Calculated properties

BaMg2P2 (P-3m1) was studied in PBEsol, with HSE06's band energies, where its hole momentum relaxation time equals 18 fs, its mobility of holes in the c direction for tetragonal, trigonal or hexagonal symmetry equals 33 cm2/V·s, its hole mobility μh along the most favorable axis, calculated with full matrix elements equals 48 cm2/V·s, its abs(S) at nh = 10¹⁸ cm⁻³ (same model) equals 490 uV/K, its valence-band DOS mass m*_DOS based on HSE06 band energies equals 1.00 m_e and its electron mobility perpendicular to the c axis in a tetragonal, trigonal or hexagonal crystal equals 100 cm2/V·s.